Calculated properties

crystal; space group; system; functional; remark; result; experiment
SrPdP (strontium palladium phosphide); I4_1md, No. 109; -; r2SCAN meta-GGA; -; heat of formation -1.10 eV atom⁻¹; -
CrSe3 (chromium selenide); P2_1/c, No. 14; -; r2SCAN+rVV10; -; "effective hole mass parallel to b 1.0 m_0; hole eff. mass (17° from c) 1.3 m_0; hole effective mass m_h* at 17° from the (100) normal 4.1 m_0"; -
Pb2AlBiO6 (lead aluminum bismuth oxide); I4/m, No. 87; -; DFT (PBEsol); -; calculated E_g (direct) 1.001 eV; -
CaMgSnAs2 (calcium magnesium tin arsenide); Cmc2_1, No. 36; -; HSE06 hybrid DFT; -; "calculated minimum direct energy gap 1.36 eV; calculated electronic band gap E_g with SOC included 1.24 eV; calculated direct band gap with SOC 1.34 eV"; -
Sr4MgAu; P21/m; -; r2SCAN meta-GGA; -; mass density 3.90 g cm⁻³; -
intermetallic Ba6Au5Bi; Immm, No. 71; -; r2SCAN meta-GGA; -; "ε_2 at 3 eV excluding the intraband (Drude) term 4.2; ε_2 at 5 eV excluding the intraband (Drude) term 4.8"; -
intermetallic Mg16Al13; R3m, No. 160; -; r2SCAN meta-GGA; -; "free-carrier plasma frequency 4.15 eV; √⟨v_F²⟩ 6.37 ×10⁵ m/s; electrical resistivity times electron MFP 20.1 ×10⁻¹⁶ Ω m²; smallest principal plasma frequency 3.81 eV; max. plasma freq. 4.31 eV; electrical resistivity times electron mean free path (ρ·λ) for transport along the best axis 19.0 ×10⁻¹⁶ Ω m²"; -
Sc18Sn4N17 (scandium tin nitride); R-3m, No. 166; -; r2SCAN+rVV10; -; total magnetic moment per atom 0.00 Bohr magnetons per atom; -
Bi3Te2S2; C2/m; -; DFT (PBEsol); -; calculated E_g 0.00 eV; -
hexagonal U3O8; -; starting from the P-62m structure; OFR2; -; total magnetic moment per atom 0.18 Bohr magnetons per atom; -
Ni4Ru2WVSi10; C2, No. 5; -; r2SCAN meta-GGA; -; heat of formation -0.32 eV atom⁻¹; -
Ag3AuTe2; I4132; -; r2SCAN meta-GGA; -; "energy above the convex hull 1 meV atom⁻¹; energy of cohesion 2.86 eV atom⁻¹; mass density 8.98 g cm⁻³; formation energy with SOC -0.089 eV atom⁻¹"; density 9.214 g/cm³ (petzite, 298 K, X-ray density)
NaAgCuF5 (sodium silver copper fluoride); C2/c, No. 15; -; r2SCAN meta-GGA; -; E(VB) − E(VB−1) in the spin channel of the valence-band maximum 0.00 eV; -
KBC3F5; P2_1/c, No. 14; -; HSE06 hybrid DFT; -; "calculated minimum direct energy gap 5.30 eV; calculated electronic band gap E_g with SOC included 5.19 eV"; -
Ga2S3 (gallium sulfide); R-3m, No. 166; -; r2SCAN+rVV10; -; "G-modulus 27 GPa; Young's modulus 68 GPa"; -
CaC2-type GdC2; -; -; PBE+D3; -; heat of formation -0.21 eV atom⁻¹; formation enthalpy -25 kcal/mol (298 K)
Ba2AlNpS6 (barium aluminum neptunium sulfide); Fm-3m, No. 225; -; r2SCAN meta-GGA; -; total magnetic moment per atom 0.20 Bohr magnetons per atom; -
UH12C8O6; P-1, No. 2; n-type conduction; r2SCAN+SOC; The electrons are so heavy that they may hop rather than move in bands, which the calculation assumes; "S (300 K, doping 1e+18 cm⁻³) -773 μV K⁻¹; S (300 K, doping 1e+19 cm⁻³) -574 μV K⁻¹; S (300 K, doping 1e+20 cm⁻³) -375 μV K⁻¹; S (300 K, doping 1e+21 cm⁻³) -167 μV K⁻¹"; -
PdN2O6; P2_1/c, No. 14; at T = 300 K; r2SCAN+rVV10; -; κ-weighted median phonon group velocity for transport along the most conductive direction 1.9 km/s; -
Zr2Si (zirconium silicide); I4/mcm, No. 140; -; DFT-LDA; -; N(E) within ~0.2 eV of E_F 0.518 states/eV per atom; -
La3Cu3Sb4 (lanthanum copper antimonide); I-43d, No. 220; tellurium substituting for antimony; HSE06 hybrid DFT; -; "(+/0) donor level above the valence band 0.54 eV; (+/0) donor level below the conduction band 0.00 eV"; -
Bi4Se5 (bismuth selenide); C2/m, No. 12; -; r2SCAN+rVV10; -; total magnetic moment per atom 0.00 Bohr magnetons per atom; -
LiB3O5(100) with a VFeSb(110) overlayer; -; -; r2SCAN+rVV10; -; "W_sep 0.95 J/m2; shortest distance across the interface 1.96 Å; interface dipole (ID) 1.25 eV"; -
AgPO2F2; C2/c; -; r2SCAN meta-GGA; -; "calculated derivative of the smallest direct gap with respect to ln V 0.97 eV; bulk modulus under hydrostatic loading 14.1 GPa"; -